{"compound": "ScZr2Co3", "space_group": "P4/mmm", "method": "r²SCAN", "states at the Fermi level [per eV per atom]": 0.43}
{"compound": "Li2CdS2", "space_group": "Pna21", "method": "r2SCAN+rVV10", "net magnetic moment [μB/atom]": 0.00}
{"compound": "NaTlNpF6", "space_group": "P-31c", "method": "r2SCAN+U", "magnetisation [T]": 0.19}
{"compound": "MgAg2SiS4", "space_group": "I-4", "method": "BEEF-vdW", "volume [Å³/atom]": 22.5}
{"compound": "MnFe3Si4", "space_group": "R3", "method": "r²SCAN", "density [g/cm³]": 6.25, "energy above competing phases [meV/atom]": 24, "cohesive energy [eV/atom]": 4.77, "states at Fermi level [per eV per atom]": 0.53}
{"compound": "CuAl", "space_group": "P213", "method": "r²SCAN", "field gradient Vzz (Cu) [×10²¹ V/m²]": -1.27, "field gradient's asymmetry (Cu)": 0.00, "quadrupole coupling size (Cu) [MHz]": 6.76, "highest NQR line (Cu) [MHz]": 3.38, "field gradient Vzz (Al) [×10²¹ V/m²]": -1.16, "field gradient's asymmetry (Al)": 0.00}
{"compound": "La2Pd3", "space_group": "Cmce", "method": "r²SCAN", "nearest neighbours (Pd–Pd) [Å]": 2.76, "nearest neighbours (La–Pd) [Å]": 2.98}
{"compound": "Mg2InGa6", "space_group": "Immm", "method": "r²SCAN", "interband ε2 (3 eV)": 17, "interband ε2 (5 eV)": 3.4}
{"compound": "LiBeN", "space_group": "P21/c", "system": "free carriers (electrons)", "method": "r2SCAN+SOC", "Seebeck coefficient at 300 K (doping 1e+18 per cm³) [μV/K]": -429, "Seebeck coefficient at 300 K (doping 1e+19 per cm³) [μV/K]": -236, "Seebeck coefficient at 300 K (doping 1e+20 per cm³) [μV/K]": -81}
{"compound": "Mg3BeAl8O16", "space_group": "P63mc", "method": "r²SCAN", "shear modulus [GPa]": 119, "Young's modulus [GPa]": 300, "Poisson ratio": 0.26, "density [g/cm³]": 3.59, "hydrostatic bulk modulus [GPa]": 204, "universal anisotropy index": 0.13, "measured": "density = 3.61 g/cm³ (taaffeite, mean specific gravity of gem material)"}
{"compound": "TiNbMo6", "space_group": "P4/mmm", "method": "GGA-PBEsol", "lowest optical phonon at the zone centre (negative if imaginary) [cm⁻¹]": 148.8, "resistivity from phonons at 300 K (in the basal plane) [μΩ cm]": 6.002, "resistivity from phonons at 300 K (along c) [μΩ cm]": 5.939, "electron-phonon coupling constant λ": 0.308, "electrons' mean free path at 300 K [nm]": 12.88}
{"compound": "InAlAs (In fraction 0.4375)/InAsP (P fraction 0.375) heterojunction, strained to InP (001)", "method": "HSE06+SOC", "electron barrier from the first layer into the second [eV]": -0.609, "hole barrier from the first layer into the second [eV]": -0.222, "calculated first layer's gap [eV]": 1.528, "calculated second layer's gap [eV]": 0.697}
{"compound": "BaY2O4", "space_group": "Pnma", "method": "HSE", "calculated band gap [eV]": 4.85}
{"compound": "Se2S", "space_group": "C2", "system": "H interstitial (H_{i}), at the allowed chemical potentials that minimize its formation energy", "method": "r2SCAN+rVV10 with HSE06 band edges", "formation energy with Fermi level in mid gap [eV]": 1.38}
{"compound": "V3Te", "space_group": "Pm-3m", "method": "RPA@r2SCAN", "formation energy [eV/atom]": -0.02}
{"compound": "Li9Ge4", "space_group": "Cmcm", "method": "r²SCAN", "mean Bader basin volume (Li) [Å³]": 3.8, "mean Bader basin volume (Ge) [Å³]": 41.8}
{"compound": "IrCuZn3", "space_group": "C2/m", "method": "r²SCAN", "states at the Fermi level [per eV per atom]": 0.22}
{"compound": "WFe4Al", "space_group": "F-43m", "method": "r²SCAN", "net magnetic moment [μB/atom]": 1.41}
{"compound": "Ce3OsI3", "space_group": "P21/m", "method": "r2SCAN+rVV10", "electrons per atom (filled shells, I 5p)": 5.2, "band centre from the valence band top (filled shells, I 5p) [eV]": -4.36}
{"compound": "olivine-type Ca2GeS4", "method": "r2SCAN and r2SCAN+rVV10", "highest polar longitudinal frequency [cm-1]": 439}
{"compound": "In3Se2", "space_group": "Fdd2", "method": "r2SCAN+rVV10", "resistivity times mean free path along worst axis [×10⁻¹⁶ Ω m²]": 70.3}
{"compound": "BeSiSb2", "space_group": "I-42d", "method": "r2SCAN+rVV10", "vibrational free energy (50 K) [meV/atom]": 48, "vibrational free energy (100 K) [meV/atom]": 44, "vibrational free energy (200 K) [meV/atom]": 29, "vibrational free energy (298 K) [meV/atom]": 4, "vibrational free energy (600 K) [meV/atom]": -110, "vibrational free energy (1000 K) [meV/atom]": -319}
{"compound": "Sr4SeS3", "space_group": "C2/m", "method": "r2SCAN+rVV10", "energy above hull [meV/atom]": 5, "cohesive energy [eV/atom]": 4.92, "density [g/cm³]": 3.90}
{"compound": "Au8Zn3", "space_group": "C2/m", "method": "r²SCAN", "permittivity at 633 nm (ε1)": -17, "permittivity at 633 nm (ε2)": 7.1}